{"formula": "Ge₂HfO₈Ti", "sg": "No. 82", "case": "at 8 GPa", "xc": "DFT (r2SCAN)", "a-axis length [Å]": 4.737, "unit-cell parameter c [Å]": 10.24, "crystallographic density Dx [g/cm^3]": 7.221, "mean nearest-neighbour (NN) spacing [Å]": 1.808, "minimum first-shell distance around Hf [Å]": 2.081, "longest Hf–X distance (X = first-shell neighbor) [Å]": 2.228}